Calculated properties

Sr2ScMoO6 [P2_1/c] by r2SCAN+U → ⟨μ_spin(Mo)⟩ including induced moments 1 μB
Ru2MoGa [Fm-3m], double counting: fixed, bands: r2scan, kelvin: 600 by r2SCAN+DMFT at 600 K with a fixed double counting → proportion of states on the magnetic ions at the poorer edge of the DMFT band gap, defined as 0 if the gap is absent or set by a broad band 0.00 %